Calculated properties

crystal & space group & method & result \\
\hline
ScAsO3 & R3m & r²SCAN & unit cell volume (hexagonal axes) 218.0 Å³; number of formula units Z 3 \\
Hf3InN4 & Pm-3m & MACE-MPA-0 (machine-learned potential) & unit cell volume (Z = 1) 95.58 Å³; volume per atom 11.95 Å³ \\
dolomite-type MgSn(BO3)2 & - & r²SCAN & volume of the unit cell (hexagonal axes, 30 atoms) 287.4 Å³ \\
La3CSb & Pm-3m & r2SCAN+rVV10 & cell volume 137.8 Å³; number of atoms in the cell 5; volume per atom 27.57 Å³ \\